formula	space group	theory	result
MnNi3	R-3m	r2SCAN meta-GGA	volume of the conventional unit cell (hexagonal axes, Z = 3) 133.9 Å³
AlW	P4/nmm	HSE06 hybrid DFT	volume of the conventional unit cell (Z = 2) 61.23 Å³
Cs2Fe4O9	P-3m1	r²SCAN+U	volume of the conventional unit cell 257.1 Å³; number of atoms in the cell 15
OSb	Pm-3m	DFT (PBE)	volume of the conventional unit cell 105.5 Å³; number of atoms in the cell 6; volume per atom 17.59 Å³
Ta6Rh5Pt	Immm	r2SCAN meta-GGA	volume of the conventional unit cell (24 atoms) 376.3 Å³
B4NiPr	I4/mmm	r2SCAN meta-GGA	volume of the conventional unit cell 513.6 Å³; number of formula units Z 8; volume per atom 10.70 Å³
CoMnNi4	Pmm2	r2SCAN meta-GGA	volume of the conventional unit cell 66.62 Å³; number of atoms in the cell 6
Br8Gd4H3K	P-6m2	r2SCAN meta-GGA	volume of the conventional unit cell 457.0 Å³; number of atoms in the cell 16
C20H18	C2	DFT-LDA	volume of the conventional unit cell 617.1 Å³; number of formula units Z 2
As2Cd2Eu	P-3m1	r²SCAN+rVV10	volume of the conventional unit cell (5 atoms) 123.1 Å³
Al2AsN	Cm	DFT (PBEsol)	volume of the conventional unit cell 370.6 Å³; number of formula units Z 6
AsCuSr	P63/mmc	r²SCAN+rVV10	volume of the conventional unit cell 131.9 Å³; number of formula units Z 2; volume per atom 21.98 Å³
tetragonal AuCsI3	-	MACE-MPA-0 (machine-learned potential)	volume of the conventional unit cell (Z = 4) 913.3 Å³
CNTa2	R-3m	r2SCAN meta-GGA	volume of the conventional unit cell (hexagonal axes, Z = 3) 131.6 Å³; volume per atom 10.97 Å³
CSn2	I-4m2	DFT-LDA	volume of the conventional unit cell (Z = 4) 254.7 Å³
rhombohedral AlLaO3	R-3c	vdW-DF-cx	volume of the conventional unit cell (hexagonal axes) 325.8 Å³; number of formula units Z 6
Na2Np2S6U	C2/m	r²SCAN+rVV10	volume of the conventional unit cell 557.3 Å³; number of formula units Z 2
Cs2I4Se	I4/mmm	DFT (PBEsol)	volume of the conventional unit cell (14 atoms) 692.0 Å³; volume per atom 49.43 Å³
AuGaHf	P-62m	optB88-vdW	volume of the conventional unit cell (9 atoms) 166.1 Å³; volume per atom 18.46 Å³
Ca2BiF	P4/nmm	r²SCAN+rVV10	volume of the conventional unit cell (8 atoms) 190.8 Å³
Li2SnN2	P-3m1	r2SCAN meta-GGA	volume of the conventional unit cell 49.95 Å³; number of atoms in the cell 5
OSb2Se2	C2/m	DFT-LDA	volume of the conventional unit cell (Z = 4) 455.5 Å³; volume per atom 22.78 Å³
Fe2W	Fd-3m	r2SCAN meta-GGA	volume of the conventional unit cell 307.4 Å³; number of formula units Z 8
ordered MoAs0.5Sb0.5	P-6m2	r2SCAN meta-GGA	volume of the conventional unit cell (4 atoms) 71.34 Å³